KCa(NH2)3 in P21/c, no. 14 was studied in r²SCAN, where its shear modulus equals 10.5 GPa, its elastic modulus equals 26.4 GPa, its Poisson ratio (ν) equals 0.26, its mass density equals 1.75 g/cc, its modulus of hydrostatic compression equals 15.4 GPa and its elastic anisotropy (universal index) equals 1.4. In the lab, it shows a density of 1.7 g/cm³ (single crystal, measured density). La3Ni2Ru in P4/mmm, no. 123 was studied in r²SCAN, where its absolute value of eQV_zz/h at the ruthenium nucleus equals 33.4 MHz and its highest Ru NQR frequency equals 10.0 MHz. Within GGA-PBEsol, WMn2Al in P4/mmm, no. 123 (constrained to the WMn2In lattice) is found to have a mean density of states in a window of roughly ±0.2 eV centred on E_F of 0.979 states/eV per atom, an average Fermi velocity of 1.855 10⁵ m/s, a spin polarization near the Fermi level of -74.19 %, a maximum local spin moment of 0.517 μ_B, a magnetocrystalline anisotropy energy E_MCA (positive favors an easy axis) of -0.126 meV/atom and a MCA energy density (+ easy axis, − easy plane) of -1.443 MJ/m³. ScHfNiRu in F-43m was studied in r²SCAN, where its ω_p equals 5.16 eV, its root mean square (RMS) electron velocity on the Fermi surface equals 4.99 ×10⁵ m/s, its product of resistivity and mean free path equals 9.62 ×10⁻¹⁶ Ω m² and its current spin polarisation P equals 9 %. Within r²SCAN, ordered HfZr0.5Ti0.5CSi in Pm, no. 6 (superlattice period 1 + 1) is found to have a mean density of states in a window of roughly ±0.4 eV centred on E_F of 0.335 states/eV per atom. ScMgAl2 in P4/mmm was studied in r2SCAN+rVV10, where its total magnetic moment per atom equals 0.0 μ_B/atom. Within r²SCAN, Nb6WRh in I4/mmm, no. 139 is found to have a Fermi-level density of states g(E_F) in the presence of SOC of 0.64 per eV per atom and a cohesive energy E_c including the spin-orbit interaction of 6.50 eV/atom. Y3Pd3Zn8 in Immm, no. 71 was studied in r²SCAN, where its Y 4d contribution to N(E_F) in states per eV per Y atom equals 0.86, its Pd 4d contribution to N(E_F) in states per eV per Pd atom equals 0.15 and its Zn 3d contribution to N(E_F) in states per eV per Zn atom equals 0.009. Within r²SCAN, KSb2(PO4)(SO4)2 in P-1, no. 2 is found to have a slope of E_g versus pressure of 20.6 meV/GPa, a calculated volume deformation potential of the band gap a_V of -0.57 eV, a calculated volume deformation potential of the minimum direct band gap of -0.67 eV and a modulus of hydrostatic compression of 27.8 GPa. Within r2SCAN+rVV10, Cmcm Hf3AlN(001) on F-43m CdS(110) (remark: this method failed a lab check: work of separation) is found to have an ideal work of separation (W_sep) of 2.17 J/m^2. P vacancy in InAlP2 in I-42d was studied in DD-RSH-CAM (remark: further charges may be stable), where its (3+/1+) thermodynamic transition level above the valence band edge equals 0.30 eV, its (3+/1+) thermodynamic transition level below the conduction band edge equals 2.17 eV, its (1+/1-) thermodynamic transition level above the valence band edge equals 1.64 eV and its (1+/1-) thermodynamic transition level below the conduction band edge equals 0.83 eV. Within r2SCAN+U+rVV10, RbAgFe2Br8 in P-3, no. 147 is found to have a V_zz(Fe) of 0.52 ×10²¹ V/m² and a Fe quadrupolar asymmetry parameter η_Q of 0.12. Within r²SCAN, a-Zr0.6Ta0.4O2.2 on gallium nitride (remark: a learned potential made the glass) is found to have an insulator density of 6.097 g/cc and a relative permittivity of the insulating film at optical frequencies of 4.300. AlAs was studied in PET-OMAD-S (machine-learned potential), where its polycrystalline shear modulus in the Voigt-Reuss-Hill approximation equals 36.61 GPa, its isotropic Young's modulus in the Voigt–Reuss–Hill (VRH) scheme equals 93.02 GPa, its elastic constant C11 equals 99.95 GPa, its elastic constant C12 equals 51.34 GPa, its elastic constant C44 equals 48.18 GPa and its ν_VRH equals 0.271. In experiments on AlAs (F-43m), the shear modulus is 44 GPa, the Young's modulus is 116 GPa, the C11 is 119.9 GPa (zincblende), the C12 is 57 GPa, the C44 is 57.2 GPa (zinc blende, 300 K) and the Poisson's ratio is 0.26 (zincblende). Within HSE, C12H8AgF6N6P in P-1, no. 2 is found to have a high-frequency relative permittivity of 3.04, a refractive index of 1.74, an optical birefringence of 0.555, a reflectance R (hν < E_g) of 0.074 and an electronic part of the polarisability (α_el) of 35.3 Å³ per formula unit. Within r²SCAN, a (0 0 1) slab of PrRhGe3 in I4mm, no. 107 (Pr termination above Ge and, on the other side, Rh termination above 2 Ge) is found to have a mean specific surface energy of 1.43 J/m^2 and an average isotropic surface stress (positive = tensile) of 0.4 N/m. Within r2SCAN+rVV10, La5Sb3 in P63/mcm, no. 193 (remark: metallic, and in good metals electrons carry most of the heat) is found to have a B/G ratio of 1.82, a P-wave velocity V_P of 3.81 km/s, a transverse wave speed c_T of 2.15 km/s, an average elastic wave velocity v_m of 2.39 km/s, a Debye temperature θ_D of 222 K and a lower limit of lattice thermal conductivity of 0.44 W/(m·K). Li2BaAsP in I4mm, no. 107 was studied in MS-PBEl, where its average electron effective mass equals 0.41 mₑ. ZrNiSi2 in Immm, no. 71 was studied in r²SCAN, where its ε_2^inter(0.5 eV) equals 58, its ε_2^inter(0.75 eV) equals 44, its ε_2^inter(1 eV) equals 35, its ε_2^inter(1.25 eV) equals 31, its ε_2^inter(1.5 eV) equals 26 and its ε_2^inter(2 eV) equals 20. ordered PdPbSe0.5S0.5 in P21, no. 4 (superlattice period 4 + 4) was studied in r²SCAN, where its mean density of states in a window of roughly ±0.4 eV centred on E_F equals 0.281 states/eV per atom. Within DFT-LDA, chalcopyrite MgSiP2 in I-42d (+1% uniaxial strain along [100]) is found to have a calculated electronic band gap of 1.2 eV. When unstrained MgSiP2 (chalcopyrite, I-42d) is measured, the band gap is 2.03 eV. Within HSE, Sr2Sc2Sn2O in I4/mmm, no. 139 is found to have a calculated electronic band gap of 0.0 eV. Within WC, wurtzite MgS is found to have a harmonic average of the effective mass of holes over crystal directions of 0.666 mₑ, a polycrystalline shear modulus in the Voigt-Reuss-Hill approximation of 16.71 GPa, an isotropic Young's modulus in the Voigt–Reuss–Hill (VRH) scheme of 45.54 GPa, an elastic constant C11 of 80.91 GPa, an elastic constant C12 of 48.02 GPa and an elastic constant C13 of 43.61 GPa. Y3ScS6 in R-3, no. 148 (calculated at 600 K) was studied in r²SCAN, where its 50% quantile of the κ_L-weighted phonon frequency distribution equals 46 cm^-1 and its 90% quantile of the κ_L-weighted phonon frequency distribution equals 113 cm^-1. NiSe2I in C2/m, no. 12 was studied in r2SCAN+rVV10, where its Fermi-level density of states g(E_F) in the presence of SOC equals 0.47 per eV per atom. orthorhombic CoTe2 in Pnnm was studied in r2SCAN+rVV10, where its mass density equals 7.90 g/cc, its energy relative to competing phases equals -39 meV/atom, its crystal binding energy relative to isolated atoms equals 3.53 eV/atom and its density of states at the Fermi level equals 0.26 per eV per atom. In the lab, CoTe2 (Pnnm) shows a density of 8 g/cm³ (marcasite, from X-ray cell) and a cohesive energy of 3.1 eV per atom (marcasite, atomization enthalpy at 298 K, emf cell). A Ni_Cu center in ordered Cu2Hg0.6Zn0.4SnS4 in C2, no. 5 was studied in the study of a defect (r2SCAN, along one configuration coordinate), where its width of the acceptor-related luminescence band at room temperature equals 0.14 eV. Within r2SCAN+rVV10, trigonal silicon ditelluride (0001) deposited on tetragonal tristrontium silicate (110) is found to have a d_min (film–substrate) of 1.93 angstrom and an interface dipole Δ of 1.41 eV. ScNbO4 in C2/c was studied in SevenNet-0 (machine-learned potential), where its lowest zone-center optical phonon frequency (negative if imaginary) equals 98.04 cm^-1. amorphous Ta80Nb20 oxide was studied in r²SCAN (remark: a learned potential made the glass), where its ε(0) equals 20.423. Within r²SCAN, Ce2O2Cl5 in Cmmm (-2.25% biaxial strain in the (010) plane) is found to have a mean density of states in a window of roughly ±0.2 eV centred on E_F of 0.659 states/eV per atom, a strain energy E_s of 12.20 meV/atom and a mean in-plane stress σ_∥ (positive = tensile) of -3.549 GPa. NiIr2Se4 in C2/m, no. 12 was studied in r²SCAN, where its largest local moment equals 1.16 μ_B, its saturation magnetic polarisation J_s equals 0.00 T, its abs((N_↑ − N_↓)/(N_↑ + N_↓)) at E_F equals 0.00 % and its energy of the lowest non-ferromagnetic order relative to the ferromagnetic state equals -16 meV per magnetic atom.